DFT results

- In3ScO6 (P1): r²SCAN cell volume V 1025 Å³, number of formula units Z 8